Computed values

ZrPCl [No. 59]; vdW-DF3-opt2; theoretical smallest direct bandgap minus fundamental bandgap of an isolated layer: 0.28 eV; isolated-layer ionization energy IE (work function if metallic): 5.86 eV; vacuum level offset ΔE_vac between the two sides of an isolated layer: 0.00 eV; theoretical band gap shift of the free-standing single layer relative to the bulk: 0.12 eV; areal magnetization of an isolated monolayer: 0 μB per nm²
Zn3Se2Br2 [No. 115]; r2SCAN+rVV10; theoretical smallest direct bandgap minus fundamental bandgap of an isolated layer: 0.00 eV; isolated-layer ionization energy IE (work function if metallic): 6.70 eV; vacuum level offset ΔE_vac between the two sides of an isolated layer: 0.00 eV; theoretical band gap shift of the free-standing single layer relative to the bulk: 0.31 eV; areal magnetization of an isolated monolayer: 0 μB per nm²
GeNb2Te4 [No. 14], orbitals: Ge Nb Te; r2SCAN+rVV10; theoretical smallest direct bandgap minus fundamental bandgap of an isolated layer: 0.09 eV; isolated-layer ionization energy IE (work function if metallic): 4.84 eV; vacuum level offset ΔE_vac between the two sides of an isolated layer: 0.00 eV; theoretical band gap shift of the free-standing single layer relative to the bulk: 0.47 eV; areal magnetization of an isolated monolayer: 0 μB per nm²